First-principles data

Crystal  Symmetry  Theory  Result
HgSiO3  C2/m  MACE-MPA-0+D3(BJ) (machine-learned potential)  conventional cell volume 260.9 Å³; number of atoms in the cell 20; volume per atom 13.05 Å³
Se$_3$SiV  R$\bar{3}$, no. 148  r2SCAN+rVV10  conventional cell volume (hexagonal axes, Z = 6) 664.2 Å³; volume per atom 22.14 Å³
CoF2  P-31m  r2SCAN+U  conventional cell volume (9 atoms) 103.0 Å³; volume per atom 11.45 Å³
KSb$_5$Zr$_3$  P6/mmm, no. 191  r²SCAN  conventional cell volume (Z = 1) 288.1 Å³
potassium uranate  I4/mmm, no. 139  r²SCAN  conventional cell volume (Z = 2) 248.7 Å³; volume per atom 17.76 Å³
GeHf$_2$N$_4$  Pnma, no. 62  r²SCAN  conventional cell volume 306.6 Å³; number of formula units Z 4
N$_5$Ti$_4$  I4/m, no. 87  r²SCAN  conventional cell volume 183.1 Å³; number of formula units Z 2
AuTiZr  I4mm, no. 107  MS-B86bl  conventional cell volume (Z = 2) 113.9 Å³
MnF3  P6/m  HSE  conventional cell volume (12 atoms) 189.0 Å³
AsNiSc  F$\bar{4}$3m, no. 216  r²SCAN  conventional cell volume 195.0 Å³; number of atoms in the cell 12
LaMg2Pd4Zn  R-3m  r²SCAN  conventional cell volume (hexagonal axes, 24 atoms) 439.9 Å³
V6RuPd  Pm-3  HSE  conventional cell volume (8 atoms) 106.1 Å³
ZnCdOS  Cc  vdW-DF2  conventional cell volume 314.9 Å³; number of formula units Z 4; volume per atom 19.68 Å³
ClI$_2$Sc  Cm, no. 8  PET-OMat-S+D3(BJ) (machine-learned potential)  conventional cell volume (8 atoms) 320.1 Å³; volume per atom 40.01 Å³
AuBiBr$_6$  C2/c, no. 15  r2SCAN+rVV10  conventional cell volume 991.0 Å³; number of atoms in the cell 32
C$_2$N$_2$NbW$_3$  Pmm2, no. 25  r²SCAN  conventional cell volume (8 atoms) 83.95 Å³